DFT results

Q: What does r2SCAN+U give for triclinic Ni₂Mn₃Fe(PO₄)₆ (P1, triclinic)?
A: The elastic modulus c45 is -2.8 GPa, the elastic modulus c46 is -0.1 GPa and the elastic modulus c56 is 24.6 GPa.

Q: What does r2SCAN shifted to the HSE06 gap give for monoclinic Dy₂Te₄O₁₁ (C2/c, monoclinic) (remark: 4f levels left out)?
A: The lowest photon energy with direct absorption coefficient α_dir ≥ 1 μm⁻¹ is 4.74 eV, the calculated absorption onset relative to the band gap is 0.12 eV, the lowest photon energy with direct absorption coefficient α_dir ≥ 10 μm⁻¹ is 4.85 eV, the optical absorption coefficient for vertical transitions at a wavelength of 589 nm is 0.00 per μm and the theoretical maximum power conversion efficiency of a 0.5 μm thick solar cell from direct absorption is 0.0 %.